Computed values

We ran PET-OMAD-S (machine-learned potential) on Ta2WMoN4 in P3m1 and found that its conventional cell volume (8 atoms) is 82.24 Å³.
We ran hybrid DFT (HSE06) on Pb$_{2}$MgIrO$_{6}$ in C2/m, No. 12 and found that its conventional cell volume (20 atoms) is 249.2 Å³.
We ran PET-OMAD-S (machine-learned potential) on Ga$_{5}$Sb$_{2}$AsSe$_{3}$ in Pmm2, No. 25 and found that its conventional cell volume is 291.3 Å³ and its number of formula units Z is 1.
When Zr$_{2}$FeIn$_{3}$ in P6$_{3}$/mmc, No. 194 is calculated with SOGGA11 (remark: not the ground state), the conventional cell volume (Z = 2) is 256.7 Å³ and the volume per atom is 21.39 Å³.